DFT results

r2SCAN-L run on hexagonal LaPdP (P-6m2, No. 187) finished: enthalpy of formation = -1.35 eV atom⁻¹
revTPSS run on tetragonal Pd5CuIn2 (P4/mmm, No. 123) finished: mass per unit volume = 11.25 g/cm^3, total density of states (TDOS) at E_F = 0.31 per eV per atom
r2SCAN+rVV10 run on GaAlTe2 (Pnma) finished: ΔE_hull = 94 meV/atom, atomisation energy per atom = 3.29 eV atom⁻¹, mass per unit volume = 4.96 g/cm^3, ΔH_f (incl. SOC) = -0.337 eV atom⁻¹
r2SCAN run on monoclinic La5Te7 (C2/m, No. 12) finished: spectral width of the transparent region above the lowest plasmon frequency = 0.46 eV, spectral width of the hyperbolic region = 0.29 eV, chroma C* = 9, CIE 1976 lightness (L*) = 61, a* value = -1, b* = -9
r2SCAN run on K2AuTeO6 (C2/m) finished: μ_Au = 0.13 μ_B
LDA run on rhombohedral PbReF6 (R-3, No. 148) finished: magnetization M = 0.38 μB/atom
r2SCAN+rVV10 run on amorphous Hf57Al43 oxynitride with 50% N (remark: a learned potential made the glass) finished: harmonic lattice specific heat C_V at 100 K = 0.122 kJ/(kg K), harmonic lattice specific heat C_V at 150 K = 0.187 kJ/(kg K), harmonic lattice specific heat C_V at 200 K = 0.241 kJ/(kg K), harmonic lattice specific heat C_V at 250 K = 0.284 kJ/(kg K), harmonic lattice specific heat C_V at 300 K = 0.318 kJ/(kg K), harmonic lattice specific heat C_V at 400 K = 0.362 kJ/(kg K)
r2SCAN run on cubic ZrTa3C4 (Pm-3m, No. 221) finished: bulk modulus = 311 GPa
r2SCAN shifted to the HSE06 gap run on orthorhombic Ba2La3Cu2CmO10 (Amm2, No. 38) finished: direct optical absorption onset E_onset at 1 μm⁻¹ = 4.00 eV, calculated absorption threshold measured from the band-gap energy = 0.57 eV, direct optical absorption onset E_onset at 10 μm⁻¹ = 4.22 eV, direct absorption coefficient at 589 nm = 0.00 per μm, ideal solar cell efficiency for a 0.5 μm thick absorber with direct absorption only = 0.0 %
v2-sregTM run on hexagonal ReSTe (P-6m2, No. 187) finished: calculated band-gap energy = 0.00 eV
HSE06 run on tetragonal Cu3AsTe4 (I-42m, No. 121) finished: calculated band gap with SOC = 0.00 eV
r2SCAN run on monoclinic PbGa4S7 (Pc, No. 7) finished: principal EFG component V_zz at the Pb site = -23.7 ×10²¹ V/m², asymmetry parameter of the electric field gradient at Pb = 0.72
HSE06 run on orthorhombic KGdZnS3 (Cmcm, No. 63) finished: calculated minimum direct energy gap = 3.72 eV
HSE06 run on cubic zinc monosulfide, sodium–sodium complex (Na_Zn–Na_Zn) (remark: shallow levels aren't counted) finished: maximum stable defect charge q = 0 e, lowest charge at which the defect is stable = -2 e
r2SCAN run on Hf3NiPd2GaAl2 (Amm2) finished: calculated band gap with SOC = 0.00 eV
r2SCAN run on monoclinic Mg3Rh4B2 (P2/m, No. 10) finished: Rh-4d N(E_F) per eV per Rh atom = 0.41, B-2p N(E_F) per eV per B atom = 0.17
PBEsol+DMFT run on tetragonal YFe2GeP (I4mm, No. 107), uniaxially strained by -1.2% along [110] finished: largest screened d-shell local moment in the paramagnetic phase = 0.213 μ_B, maximum instantaneous local moment of a d shell = 1.692 μ_B, ratio of the quasiparticle effective mass to the band mass = 1.312
r2SCAN run on monoclinic KNa3Zn2Ge2 (Pm, No. 6) finished: Zn-3d N(E_F) per eV per Zn atom = 0.001, Ge-4s N(E_F) per eV per Ge atom = 0.001, Ge-4p N(E_F) per eV per Ge atom = 0.051
r2SCAN run on rhombohedral MgSc2SnO6 (R-3, No. 148) finished: bulk modulus = 124 GPa
PBEsol run on monoclinic BeMn3Te4 (Cm, No. 8) finished: enthalpy of formation = -0.02 eV atom⁻¹
r2SCAN run on monoclinic Ba2AlSn2 (C2/m, No. 12) finished: interband ε_2 averaged over 800–2500 nm = 13
r2SCAN run on tilasite (CaMg(AsO4)F) finished: specific heat capacity at constant volume c_V (T = 298 K) = 0.669 kJ/(kg K)
r2SCAN run on orthorhombic Rh5GaB2 (Immm, No. 71) finished: resistivity × MFP, worst axis = 18.0 ×10⁻¹⁶ Ω m²
r2SCAN run on monoclinic Y4Ge (P21/c, No. 14) finished: enthalpy of formation = -0.45 eV atom⁻¹